SrFe₃Si₂ in P6₃/mmc, #194 by r²SCAN -> closest Fe–Si contact distance 2.33 angstrom, minimum Fe–Fe interatomic distance 2.50 angstrom, closest Sr–Si contact distance 3.24 angstrom
Ni5Rh6Zn in Immm by r²SCAN -> enthalpy of formation -0.01 eV/atom
C₈H₁₆Ba₂O₁₄ in P1̄, #2 by r2SCAN+rVV10 -> C24 -7.9 GPa, C25 1.1 GPa, C26 -2.2 GPa, C34 5.7 GPa, C35 -1.2 GPa, C36 0.8 GPa
Zn₄Se₃Te in Cm, #8 by EV93 -> mean high-frequency relative permittivity 6.656, zero-frequency electronic refractive index (directional average) 2.580
UFe₃B₂ in P6/mmm, #191, (0001) biaxial strain, ε_∥ = +4.5%, ε_⊥ = 0 by r²SCAN -> lowest optical phonon frequency at Γ (imaginary shown as negative) -34.46 cm^-1
TiW₂NbO₈ in Pmmm, #47, V_W⁰ (site 1 of 2), simulation box of 36 atoms by OFR2 -> DOS within ~0.4 eV of E_F 0.380 states/eV per atom
La₆GeN₄ in Cmcm, #63 by r²SCAN -> principal EFG component V_zz at the Ge site 4.86 ×10²¹ V/m², Ge quadrupolar asymmetry parameter η_Q 0.55, unsigned quadrupole coupling constant (QCC) of Ge 23.0 MHz, highest-frequency Ge NQR line 3.74 MHz
CaO in F4̄3m, #216 by HSE06 -> calculated lowest direct bandgap 5.181 eV [experimental value: CaO (phase not stated): smallest direct gap = 6.88 eV (2 K, at X)]
SrSnOTe in Pnma, #62 by r2SCAN+rVV10 -> Sr-projected mean phonon frequency 123 cm^-1, Sn-projected mean phonon frequency 108 cm^-1, O-projected mean phonon frequency 366 cm^-1, Te-projected mean phonon frequency 86 cm^-1
KNbBr₆ in F4̄3m, #216 by r2SCAN+rVV10 -> calculated band gap 1.49 eV
RbPt₂S₃ in R3̄m, #166, V_S by DD-RSH-CAM -> trap depth E_c − E_t (2+/+) 2.39 eV, trap level E_t − E_v (+/0) 0.51 eV, donor ionization energy (+/0) 2.09 eV, acceptor ionization energy (0/−) 2.15 eV, trap depth E_c − E_t (0/−) 0.44 eV
PmDyO2Se in P21/m by r²SCAN -> mean atomic volume 19.4 Å^3/atom